Simulation summary

orthorhombic Fe1 O3 Sb1 in Pnma was studied in r²SCAN+U, where its cell volume equals 235.6 Å³ and its number of atoms in the cell equals 20.
AlH3 in R-3c was studied in GGA-PBE, where its cell volume (hexagonal axes, Z = 6) equals 206.9 Å³.
hexagonal Ru7 Ta1 in P6̄m2 was studied in r²SCAN, where its cell volume (Z = 1) equals 112.1 Å³.
Within r²SCAN, tetragonal Ag7 Al1 in P4/mmm is found to have a cell volume (8 atoms) of 135.9 Å³.
Within GGA-PBEsol, rhombohedral As1 Cd1 Ga1 Se1 in R3m is found to have a cell volume (hexagonal axes, Z = 3) of 301.7 Å³.
Within r²SCAN+rVV10, Na2CdSnS4 in I-42m is found to have a cell volume (16 atoms) of 421.3 Å³ and a volume per atom of 26.33 Å³.
Within MACE-MPA-0 (machine-learned potential), rhombohedral Co1 Nb4 Ni1 W2 in R3̄m is found to have a cell volume (hexagonal axes) of 381.2 Å³, a number of formula units Z of 3 and a volume per atom of 15.88 Å³.
Within SevenNet-0 (machine-learned potential), HfCoPtSi2 in I-4m2 is found to have a cell volume (10 atoms) of 147.8 Å³.
HfZr5N6 in P-6m2 was studied in HSE06, where its cell volume (Z = 1) equals 141.9 Å³.
Within r²SCAN, tetragonal P2 Rh2 Th1 in P4/nmm is found to have a cell volume (Z = 2) of 167.2 Å³ and a volume per atom of 16.72 Å³.
tetragonal Ag2 F8 U1 in I4/mmm was studied in HSE06, where its cell volume (22 atoms) equals 381.5 Å³ and its volume per atom equals 17.34 Å³.
Within r²SCAN, Zn3HgSe2Te2 in Cm is found to have a cell volume of 867.1 Å³ and a number of formula units Z of 4.
Within GGA-PBEsol, rhombohedral Cd1 Pb3 S1 Te3 in R3m is found to have a cell volume (hexagonal axes) of 711.9 Å³, a number of atoms in the cell of 24 and a volume per atom of 29.66 Å³.
Within r²SCAN, K2GdReH6 in Fm-3m is found to have a cell volume (40 atoms) of 519.2 Å³ and a volume per atom of 12.98 Å³.
orthorhombic Mo1 Se1 Te1 in Pmma was studied in PBE+D3(BJ), where its cell volume equals 264.2 Å³ and its number of atoms in the cell equals 12.
Within GGA-PBE, rhombohedral Mn2 Nb3 V3 in R3m is found to have a cell volume (hexagonal axes) of 345.7 Å³ and a number of atoms in the cell of 24.
Within GGA-PBEsol, tetragonal ordered SrZr₀.₅Ti₀.₅O₃ in I4/m is found to have a cell volume (20 atoms) of 254.4 Å³ and a volume per atom of 12.72 Å³.
Within r²SCAN, rhombohedral Ca2 I2 Pt1 in R3̄m is found to have a cell volume (hexagonal axes, Z = 3) of 514.7 Å³.
Within r²SCAN+SOC, tetragonal In2 Ru1 in P4/mmm is found to have a cell volume (3 atoms) of 63.15 Å³.
orthorhombic Cu1 F6 Sr2 in Cmce was studied in r²SCAN+U, where its cell volume equals 536.0 Å³, its number of formula units Z equals 4 and its volume per atom equals 14.89 Å³.
Within HSE06, monoclinic Ag1 Ga1 S1 Te1 in Cc is found to have a cell volume of 415.9 Å³, a number of atoms in the cell of 16 and a volume per atom of 25.99 Å³.
cubic O2 W1 in Fm3̄m was studied in PBE+D3(BJ), where its cell volume (Z = 4) equals 119.3 Å³.
tetragonal Al5 W2 in P4/mbm was studied in EAM (force field), where its cell volume (14 atoms) equals 266.6 Å³ and its volume per atom equals 19.04 Å³.
K2CuAgHf2S6 in Amm2 was studied in r²SCAN, where its cell volume (24 atoms) equals 528.1 Å³ and its volume per atom equals 22.00 Å³.
Within HSE06, cubic Al1 Cu1 Sn1 in F4̄3m is found to have a cell volume (12 atoms) of 225.6 Å³.
orthorhombic Fe1 Ge2 Y1 in Cmcm was studied in r²SCAN, where its cell volume equals 284.7 Å³, its number of formula units Z equals 4 and its volume per atom equals 17.79 Å³.
Within r²SCAN+rVV10, monoclinic Mo4 S1 Se3 Te4 in Cm is found to have a cell volume of 551.5 Å³ and a number of formula units Z of 2.
rhombohedral Er1 Eu1 Te2 in R3̄m was studied in r²SCAN+rVV10, where its cell volume (hexagonal axes, 12 atoms) equals 366.1 Å³.
Within r²SCAN, orthorhombic ordered ZnGa₁.₅Al₁.₅ in Immm is found to have a cell volume of 256.5 Å³ and a number of atoms in the cell of 16.
Within MEAM (force field), rhombohedral Fe4 Mn1 in R3̄m is found to have a cell volume (hexagonal axes, 15 atoms) of 177.6 Å³.
tetragonal As4 Co1 Fe4 in I4/m was studied in r²SCAN, where its cell volume equals 268.6 Å³, its number of formula units Z equals 2 and its volume per atom equals 14.92 Å³.
tetragonal Pd1 Pt3 Y4 in P4/mmm was studied in r²SCAN+SOC, where its cell volume equals 169.1 Å³ and its number of formula units Z equals 1.